Simulation summary

compound, symmetry, system, method, result
B3AlP3As, Amm2, at 4.5 GPa, rSCAN, DOS within ~0.2 eV of EF 0.021 states/eV per atom
Y2Ni2Ga, Immm, "(001) in-plane biaxial strain of +1.5%, no out-of-plane cell relaxation", PBEsol, DOS within ~0.2 eV of EF 0.712 states/eV per atom; E(ε) − E(0) 5.823 meV atom⁻¹; mean in-plane stress (negative in compression) 3.332 GPa